| formula | space group | method | zero-frequency electronic refractive index | electronic contribution to the dielectric constant | refractive index at 589 nm | optical birefringence (λ → ∞) | refractive-index anisotropy at 589 nm | Abbe's number |
|---|---|---|---|---|---|---|---|---|
| C4H4O4 | P21/c | r2SCAN+rVV10 shifted to the HSE06 gap | 1.70 | 2.88 | 1.73 | 0.496 | 0.552 | 26 |
| Na4La3CeSe8 | R-3m | r2SCAN+rVV10 shifted to the HSE06 gap | 2.17 | 4.71 | 2.25 | 0.103 | 0.118 | 21 |